{"compound": "lithium antimonate", "space_group": "R3c", "system": "metal: Li, role: cathode", "method": "r2SCAN meta-GGA", "V_avg (vs. Li, lower cutoff 1.5 V) [V]": 2.09, "gravimetric Li capacity (1.5 V lower cut-off) [mAh/g]": 303, "volume change on Li uptake down to 1.5 V [%]": 50}
{"compound": "Ca4BiO(BO3)3", "space_group": "Cm", "method": "r2SCAN meta-GGA", "V_avg (vs. Li, lower cutoff 1.5 V) [V]": 2.17, "gravimetric Li capacity (1.5 V lower cut-off) [mAh/g]": 143, "volume change on Li uptake down to 1.5 V [%]": 9}
{"compound": "Ba2RhNbO6", "space_group": "Fm-3m", "system": "metal: Li, role: cathode", "method": "r2SCAN meta-GGA", "V_avg (vs. Li, lower cutoff 1.5 V) [V]": 1.95, "gravimetric Li capacity (1.5 V lower cut-off) [mAh/g]": 142, "volume change on Li uptake down to 1.5 V [%]": 26}